Within r2SCAN, the (010) surface of Nb8Fe in Fmmm (9.7 Å film) is found to have a γ_surf of 2.39 J m⁻².